Crystal & Symmetry & Case & Theory & Remark & Result \\
\hline
Ag$_{2}$Al$_{2}$TeS$_{3}$ & C2 & p-type transport & r²SCAN with spin–orbit coupling & - & (S²σ/τ)_max at T = 300 K 19 ×10¹⁰ W/(m K² s); (S²σ/τ)_max at T = 600 K 24 ×10¹⁰ W/(m K² s); (S²σ/τ)_max at T = 900 K 24 ×10¹⁰ W/(m K² s) \\
Ba$_{2}$Ca$_{2}$P$_{2}$Se & I4/mmm & conduction-band electrons & r²SCAN with spin–orbit coupling & The undoped crystal's own electrons and holes change the coefficient by 10 μV/K or more up to 10¹⁹ per cm³ at 900 K, and the second set's often at heavier doping and lower temperature too. Those values hang on the gap, and on giving electrons and holes the same relaxation time. r2SCAN usually makes a gap too narrow. HSE06 gives these bands a gap of 1.00 eV & (S²σ/τ)_max at T = 300 K 3.4 ×10¹⁰ W/(m K² s); (S²σ/τ)_max at T = 600 K 9.3 ×10¹⁰ W/(m K² s); (S²σ/τ)_max at T = 900 K 15 ×10¹⁰ W/(m K² s) \\
BaSr$_{3}$Bi$_{4}$O$_{12}$ & P1 & conduction-band electrons & r²SCAN with spin–orbit coupling & The undoped crystal's own electrons and holes change the coefficient by 10 μV/K or more up to 10¹⁸ per cm³ at 600 K and up to 10¹⁹ at 900 K, and the second set's often at heavier doping and lower temperature too. Those values hang on the gap, and on giving electrons and holes the same relaxation time. r2SCAN usually makes a gap too narrow. HSE06 gives these bands a gap of 0.96 eV & maximum PF/τ at 300 K with a Seebeck coefficient of at least 100 μV/K in magnitude 2.9 ×10¹⁰ W/(m K² s); maximum PF/τ at 600 K with a Seebeck coefficient of at least 100 μV/K in magnitude 20 ×10¹⁰ W/(m K² s) \\
HgAl$_{2}$Te$_{4}$ & I$\bar{4}$ & p-type transport & r²SCAN with spin–orbit coupling & - & (S²σ/τ)_max at T = 300 K 7.7 ×10¹⁰ W/(m K² s); (S²σ/τ)_max at T = 600 K 24 ×10¹⁰ W/(m K² s); (S²σ/τ)_max at T = 900 K 39 ×10¹⁰ W/(m K² s) \\
La3Zn2Sb3O14 & R-3m & holes & HSE06 with spin–orbit coupling & - & (S²σ/τ)_max at T = 300 K 13 ×10¹⁰ W/(m K² s); (S²σ/τ)_max at T = 600 K 26 ×10¹⁰ W/(m K² s); (S²σ/τ)_max at T = 900 K 31 ×10¹⁰ W/(m K² s) \\
Sn$_{2}$Ta$_{2}$O$_{7}$ & Fd$\bar{3}$m & conduction-band electrons & r²SCAN with spin–orbit coupling & - & (S²σ/τ)_max at T = 300 K 17 ×10¹⁰ W/(m K² s); (S²σ/τ)_max at T = 600 K 27 ×10¹⁰ W/(m K² s); (S²σ/τ)_max at T = 900 K 31 ×10¹⁰ W/(m K² s) \\
NbSiSb & P4/nmm & conduction-band electrons & r²SCAN with spin–orbit coupling & The undoped crystal's own electrons and holes change the coefficient by 10 μV/K or more up to 10²¹ per cm³ at 300 K, up to 10²¹ at 600 K and up to 10²¹ at 900 K, and the second set's often at heavier doping and lower temperature too. Those values hang on the overlap, and on giving electrons and holes the same relaxation time. HSE06 gives these bands no gap & (S²σ/τ)_max at T = 300 K 0.70 ×10¹⁰ W/(m K² s); (S²σ/τ)_max at T = 600 K 1.3 ×10¹⁰ W/(m K² s); (S²σ/τ)_max at T = 900 K 1.7 ×10¹⁰ W/(m K² s) \\
KHSeO$_{3}$ (potassium hydrogen selenite) & P$\bar{1}$ & p-type transport & r²SCAN with spin–orbit coupling & - & (S²σ/τ)_max at T = 300 K 12 ×10¹⁰ W/(m K² s); (S²σ/τ)_max at T = 600 K 16 ×10¹⁰ W/(m K² s); (S²σ/τ)_max at T = 900 K 14 ×10¹⁰ W/(m K² s) \\
La$_{2}$MgTiO$_{6}$ (lanthanum magnesium titanate) & P2$_{1}$/c & p-type transport & HSE06 with spin–orbit coupling & - & (S²σ/τ)_max at T = 300 K 12 ×10¹⁰ W/(m K² s); (S²σ/τ)_max at T = 600 K 22 ×10¹⁰ W/(m K² s); (S²σ/τ)_max at T = 900 K 25 ×10¹⁰ W/(m K² s) \\
BaBiO2(NO3) & Cm & holes & HSE06 with spin–orbit coupling & - & (S²σ/τ)_max at T = 300 K 6.1 ×10¹⁰ W/(m K² s); (S²σ/τ)_max at T = 600 K 13 ×10¹⁰ W/(m K² s); (S²σ/τ)_max at T = 900 K 18 ×10¹⁰ W/(m K² s) \\
Sr$_{8}$P$_{5}$F & I$\bar{4}$ & conduction-band electrons & HSE06 with spin–orbit coupling & - & (S²σ/τ)_max at T = 300 K 2.6 ×10¹⁰ W/(m K² s); (S²σ/τ)_max at T = 600 K 7.2 ×10¹⁰ W/(m K² s); (S²σ/τ)_max at T = 900 K 12 ×10¹⁰ W/(m K² s) \\
Ag$_{3}$AsS$_{4}$ (silver thioarsenate) & P$\bar{4}$3n & conduction-band electrons & r²SCAN with spin–orbit coupling & The undoped crystal's own electrons and holes change the coefficient by 10 μV/K or more up to 10¹⁸ per cm³ at 900 K, and the second set's often at heavier doping and lower temperature too. Those values hang on the gap, and on giving electrons and holes the same relaxation time. r2SCAN usually makes a gap too narrow. HSE06 gives these bands a gap of 1.38 eV & (S²σ/τ)_max at T = 300 K 6.5 ×10¹⁰ W/(m K² s); (S²σ/τ)_max at T = 600 K 21 ×10¹⁰ W/(m K² s); (S²σ/τ)_max at T = 900 K 30 ×10¹⁰ W/(m K² s) \\
wurtzite-stannite copper zinc tin sulfide & - & p-type transport & HSE06 with spin–orbit coupling & - & maximum PF/τ at 300 K with a Seebeck coefficient of at least 100 μV/K in magnitude 7.4 ×10¹⁰ W/(m K² s) \\
ordered InTe$_{0.5}$Se$_{0.5}$ & P$\bar{6}$m2 & p-type transport & r²SCAN with spin–orbit coupling & The undoped crystal's own electrons and holes change the coefficient by 10 μV/K or more up to 10¹⁸ per cm³ at 600 K and up to 10¹⁹ at 900 K, and the second set's often at heavier doping and lower temperature too. Those values, of which some even have their sign reversed, hang on the gap, and on giving electrons and holes the same relaxation time. r2SCAN usually makes a gap too narrow. HSE06 gives these bands a gap of 0.59 eV & (S²σ/τ)_max at T = 300 K 4.0 ×10¹⁰ W/(m K² s); (S²σ/τ)_max at T = 600 K 8.8 ×10¹⁰ W/(m K² s) \\
Ag$_{2}$CdSnTe$_{3}$S & Cm & conduction-band electrons & HSE06 with spin–orbit coupling & - & (S²σ/τ)_max at T = 300 K 2.7 ×10¹⁰ W/(m K² s); (S²σ/τ)_max at T = 600 K 9.5 ×10¹⁰ W/(m K² s); (S²σ/τ)_max at T = 900 K 18 ×10¹⁰ W/(m K² s) \\
Mg$_{3}$Sn$_{2}$O$_{7}$ & Cmc2$_{1}$ & p-type transport & HSE06 with spin–orbit coupling & The holes are so heavy that they may hop rather than move in bands, which the calculation assumes & (S²σ/τ)_max at T = 600 K 19 ×10¹⁰ W/(m K² s); (S²σ/τ)_max at T = 900 K 18 ×10¹⁰ W/(m K² s) \\